Simulation summary

According to DFT (r2SCAN), PbNa2OTe (space group P4/mmm) has a cell volume (Z = 1) of 110.3 Å³. According to rev-vdW-DF2, Ga2TeS (space group P-3m1) has a cell volume of 419.2 Å³ and a number of formula units Z of 4. According to DFT (r2SCAN), Pb3InPd2 (space group Fmm2) has a cell volume of 546.9 Å³ and a number of formula units Z of 4. According to r2SCAN+rVV10, NpLiCsSe3 (space group Cmcm) has a cell volume of 710.9 Å³ and a number of formula units Z of 4. At the MACE-MPA-0 (machine-learned potential) level, VNb3C2 (space group P3m1) shows a cell volume of 79.95 Å³ and a number of atoms in the cell of 6. At the DFT (PBEsol) level, Mn3CoGa4 (space group P4/mmm) shows a cell volume of 99.71 Å³, a number of formula units Z of 1 and a volume per atom of 12.46 Å³. At the DFT-LDA level, half-Heusler NiTiGe shows a cell volume of 171.2 Å³ and a number of atoms in the cell of 12. At the DFT (r2SCAN) level, Zr2HfN (space group Immm) shows a cell volume (Z = 2) of 144.7 Å³.